With r2SCAN meta-GGA, we obtain for Nb₆RhPd intermetallic in P4/mmm a total magnetic moment of 0.00 μB/formula unit.
With r²SCAN+U, we obtain for lithium iron oxide (Li₂FeO₃) in P2₁/c a total spin moment per formula unit of 0.00 μB.
With r2SCAN meta-GGA, we obtain for CoGeO₄ in Cmmm a net magnetic moment of 1.00 μB/formula unit.
With HSE06 hybrid DFT, we obtain for CdBaAsF in P4/nmm a net magnetic moment per f.u. of 0.00 μ_B.
With r2SCAN meta-GGA, we obtain for lanthanum aluminum boride (La₂Al₂B₉) in I4/mmm a net moment of 0.00 μB/formula unit.
Calculations on barium cobalt silicide (BaCoSi₂) in R3̄m with r2SCAN meta-GGA yield a magnetic moment per formula unit of 0.00 μB.
Calculations on cerium copper ruthenium silicide (Ce₂CuRuSi₂) in P4̄m2 with DFT-LDA (remark: another spin order may be lower) yield a net magnetic moment per f.u. of 0.73 μ_B.
With r2SCAN meta-GGA, we obtain for NiS (nickel(II) sulfide) in P4₂/m a magnetic moment of 0.00 μB per formula unit.
Calculations on magnesium iron boride (MgFe₄B₄) in P4₂/n with r2SCAN meta-GGA yield a net moment per formula unit of 0.00 μB.
Calculations on manganese zinc germanide (MnZnGe) in P4/nmm with optB88-vdW (remark: not the ground state) yield a net magnetic moment of 2.16 μB/formula unit.
Calculations on PaMn₃Ni₂ intermetallic in Amm2 with r2SCAN meta-GGA yield a net magnetic moment of 0.00 μB per formula unit.
Calculations on zinc beryllium sulfide (ZnBeS₂) in Pmn2₁ with r2SCAN meta-GGA yield a net moment per formula unit of 0.00 μB.
With r²SCAN+rVV10, we obtain for cesium strontium nitride (CsSr₆N₁₂) in I4/mmm a magnetic moment of 0.00 μB/formula unit.
Calculations on Ti₂Co₂SiGe in P6̄m2 with DFT (PBEsol) (remark: another spin order may be lower) yield a net magnetic moment per f.u. of 2.43 μ_B.
With r2SCAN meta-GGA, we obtain for Sc₄GeS₃ in R3̄m a total magnetic moment of 0.00 μB/formula unit.
With HSE06+D3, we obtain for green phase CuTm₂BaO₅ (remark: in its own antiferromagnetic order; 4f moments left out) a magnetic moment of 0.00 μB per formula unit.